Computed values

According to r2SCAN meta-GGA, Au3W on amorphous ZrO2 (remark: a learned potential made the glass) has a workfunction of the detached gate metal of 4.79 eV and an unrelaxed interfacial separation energy per unit area of 1.10 J/m2.